Computed values

formula; symmetry; theory; remark; enthalpy of formation [eV atom⁻¹]
HfCl2 (hafnium dichloride); P63/mmc; r2SCAN+D4; -; -1.85
BiTiO3; P63/mmc; PBEsol; -; -2.04
strontium copper arsenide (Sr2Cu6As5); I4/mmm; r2SCAN; -; -0.46
O6SrTeTi; P312; r2SCAN; -; -2.46
barium nickel titanium oxide (BaNi2TiO6); C2/m; r2SCAN+U; -; -2.17
Ca2AgPtIn4; Amm2; BLYP; doubtful: it includes the strain energy of another functional's geometry; -0.49
Y3ZnGa3Sn2; P-62m; r2SCAN; -; -0.58
AgLi2O12P4; P-1; r2SCAN; -; -2.15